According to r2SCAN+rVV10, Ba2SiSe4 in No. 11 has a shear modulus of 17 GPa and a Young's modulus of 43 GPa.